First-principles data

r2SCAN+U predicts that VTiCa2O6 [P21/c] has a bulk over shear modulus of 1.77, a longitudinal sound speed of 8.95 km/s, a transverse sound speed of 5.08 km/s, a mean sound speed of 5.64 km/s, a Debye temperature of 756 K and a minimum lattice thermal conductivity of 2.2 W/(m K). r2SCAN meta-GGA predicts that Al2CoFe4 [R-3m] (remark: metallic, and in good metals electrons carry most of the heat) has a bulk over shear modulus of 1.96, a longitudinal sound speed of 6.28 km/s, a transverse sound speed of 3.46 km/s, a mean sound speed of 3.86 km/s, a Debye temperature of 502 K and a minimum lattice thermal conductivity of 1.4 W/(m K). r2SCAN meta-GGA gives IrSiSe [P21/c] a bulk over shear modulus of 1.65, a longitudinal sound speed of 5.45 km/s, a transverse sound speed of 3.16 km/s, a mean sound speed of 3.50 km/s, a Debye temperature of 403 K and a minimum lattice thermal conductivity of 0.98 W/(m K). r2SCAN meta-GGA gives Bi6ZnO20As4 [P1] a bulk over shear modulus of 1.82, a longitudinal sound speed of 3.72 km/s, a transverse sound speed of 2.09 km/s, a mean sound speed of 2.33 km/s, a Debye temperature of 286 K and a minimum lattice thermal conductivity of 0.75 W/(m K).